When CaPtBi (space group No. 216) is calculated with r2SCAN, from the optical spectrum, the plasma energy of the free electrons is 4.49 eV.
When YTe3 (space group No. 63) (wavelength: 633, thickness: 10) is calculated with r2SCAN+rVV10, from the optical spectrum, the plasma energy of the free electrons is 5.98 eV.
When Ta2V2AuC3 (space group No. 194) is calculated with r2SCAN, from the optical spectrum, the plasma energy of the free electrons is 2.21 eV.
We ran r2SCAN, from the optical spectrum on Zr5Zn4 (space group No. 139) and found that its plasma energy of the free electrons is 2.42 eV.
We ran r2SCAN, from the optical spectrum on MgCuSn (space group No. 216) and found that its plasma energy of the free electrons is 7.11 eV.
We ran r2SCAN+rVV10, from the optical spectrum on Sr4InO5 (space group No. 79) and found that its plasma energy of the free electrons is 1.82 eV.
We ran r2SCAN, from the optical spectrum on tetragonal Ta5Si3 and found that its plasma energy of the free electrons is 2.61 eV.
We ran r2SCAN, from the optical spectrum on InNb3N4 (space group No. 221) and found that its plasma energy of the free electrons is 6.47 eV.
When Th3O2S3 (space group No. 139) is calculated with r2SCAN, from the optical spectrum, the plasma energy of the free electrons is 3.34 eV.